We ran r2SCAN on the (211) face of Mn₅As₄ (space group P4̄3m) and found that its surface energy σ is 0.90 J/m^2.
When the (101̄0) face of Ga₃CoLa₃Ge₂ (space group P6̄2m) (thickness t = 18.6 Å) is calculated with HSE06 (remark: doubtful: it includes the strain energy of another functional's geometry), the surface energy σ is 0.95 J/m^2.
We ran r2SCAN+rVV10 on the (100) face of calcium dichloride (CaCl₂) (space group P4₂/mnm) (Cl termination above Ca) and found that its surface energy σ is 0.41 J/m^2.
When the (111) face of TiPb₂S₄ (space group Pbam) is calculated with r2SCAN+rVV10 (remark: perhaps lowered by a distortion), the surface energy σ is 0.36 J/m^2.
We ran r2SCAN on the (130) face of Cd₂PdLa (space group Cmcm) and found that its surface energy σ is 1.01 J/m^2.
We ran r2SCAN+rVV10 on the (100) surface of C6Cl6 (space group P21/c) and found that its surface energy σ is 0.13 J/m^2.
We ran r2SCAN on the (010) face of Nb₈SrO₁₄ (space group Pbam) (half a plane of O termination above O) and found that its surface energy σ is 1.89 J/m^2.
When the (101̄4) face of OsFeMg₂O₆ (space group R3) is calculated with r2SCAN+U (remark: may be polar), the surface energy σ is 1.46 J/m^2.
We ran r2SCAN on the (101) face of GaSr₂BaO₄F (space group I4/mcm) (half a plane of O₂F termination above Sr) and found that its surface energy σ is 0.96 J/m^2.
When the (213̄1) face of Sr₄Ga₆O₁₄ (space group R3m) is calculated with r2SCAN, the surface energy σ is 1.07 J/m^2.
When the (100) face of AlY₅ (space group P4/mmm) (half a plane of Y₂Al termination above 3 Y) is calculated with r2SCAN, the surface energy σ is 1.17 J/m^2.
When the (100) face of AlCuAg (space group I4mm) (thickness t = 7.8 Å) is calculated with r2SCAN+D3(BJ) (remark: doubtful: it includes the strain energy of another functional's geometry), the surface energy σ is 1.80 J/m^2.
When the (103) face of ZnIr₄Sc₃ (space group P4/mmm) is calculated with LDA, the surface energy σ is 2.34 J/m^2.
We ran PBEsol on the (001) surface of La2PdAl2 (space group C2/m) (9.2 Å film) (remark: doubtful: the cells may differ in a second way, such as a distortion that only some of them made, so their differences needn't come from the stated change) and found that its surface energy σ is 1.08 J/m^2.
When the (105) face of Sn₃CuK (space group I4mm) is calculated with r2SCAN, the surface energy σ is 0.48 J/m^2.
When the (001) face of Ga₄Ti₂Dy (space group I4/mmm) is calculated with r2SCAN, the surface energy σ is 1.49 J/m^2.
We ran r2SCAN+SOC on the (001) surface of PtSbAs (space group P21/c) (9.4 Å film) (remark: doubtful: it includes the strain energy of another functional's geometry) and found that its surface energy σ is 0.85 J/m^2.
We ran r2SCAN on the (001) face of KVO₂(TeO₄)·H₂O (space group P2₁/c) and found that its surface energy σ is 0.28 J/m^2.
We ran r2SCAN on the (311̄) face of Mn₃Ca₂O₈ (space group C2/m) and found that its surface energy σ is 0.98 J/m^2.
When the (011̄2) face of silver orthothioarsenite (Ag₃AsS₃) (space group R3c) is calculated with r2SCAN, the surface energy σ is 0.24 J/m^2.
We ran r2SCAN+U on the (001) surface of ZnNiGeO4 (space group P4122) and found that its surface energy σ is 1.28 J/m^2.
We ran r2SCAN on the (001) surface of La5Pt2 (space group C2/c) (ending in LaPt over La) and found that its surface energy σ is 0.89 J/m^2.
When the (10-14) surface of YPaC2 (space group R-3m) is calculated with r2SCAN, the surface energy σ is 1.09 J/m^2.
We ran HSE06 on the (110) face of W₃Ti (space group Fm3̄m) (thickness t = 6.7 Å) (remark: doubtful: it includes the strain energy of another functional's geometry) and found that its surface energy σ is 3.28 J/m^2.
When the (010) face of InZnAsTe (space group Pmn2₁) is calculated with r2SCAN+rVV10, the surface energy σ is 0.41 J/m^2.
When the (010) face of Al₂AuTi₃ (space group Cmmm) (Ti termination above Al) is calculated with r2SCAN, the surface energy σ is 1.80 J/m^2.
We ran r2SCAN+rVV10 on the (150) face of MnPaSi₂ (space group Cmcm) and found that its surface energy σ is 1.73 J/m^2.
When the (011̄8) face of Ta₃CN (space group R3m) is calculated with PBEsol, the surface energy σ is 2.33 J/m^2.
When the (010) face of Pt₅Ni (space group Cmmm) (2 Pt termination above NiPt) is calculated with r2SCAN, the surface energy σ is 1.91 J/m^2.
When the (010) face of ScZnKTe₃ (space group Cmcm) is calculated with r2SCAN+rVV10, the surface energy σ is 0.31 J/m^2.
When the (101) face of In₂Ir₂Sr (space group I4/mmm) is calculated with r2SCAN+rVV10, the surface energy σ is 1.28 J/m^2.
We ran r2SCAN on the (101) face of VLiN₂ (space group I4̄2d) and found that its surface energy σ is 1.78 J/m^2.